First-principles data

At the HSE06+D3 level, orthorhombic TlCuZrS3 (Cmcm) shows a volume of the conventional unit cell (Z = 4) of 485.8 Å³.
According to GFN1-xTB (tight binding), rhombohedral InGa5BP7 (R3m) has a volume of the conventional unit cell (hexagonal axes) of 898.0 Å³, a number of formula units Z of 3 and a volume per atom of 21.38 Å³.
According to DFT-PBE, TlPbGaF6 (P3) has a volume of the conventional unit cell (9 atoms) of 141.8 Å³.
At the r2SCAN+U level, monoclinic Pt2VO6 (C2/m) shows a volume of the conventional unit cell of 196.4 Å³ and a number of formula units Z of 2.
According to rMS-RPBEl, trigonal AcAgTeO6 (P312) has a volume of the conventional unit cell (Z = 1) of 138.7 Å³ and a volume per atom of 15.41 Å³.
At the AM05 level, monoclinic AuHg2InS4 (Cm) shows a volume of the conventional unit cell of 401.8 Å³ and a number of formula units Z of 2.
At the CHGNet 0.3.0+D3(BJ) (machine-learned potential) level, α-aluminium orthophosphate shows a volume of the conventional unit cell (18 atoms) of 230.6 Å³.
At the PBE+D3(BJ) level, hexagonal AlSn (P-6m2) shows a volume of the conventional unit cell of 48.53 Å³ and a number of atoms in the cell of 2.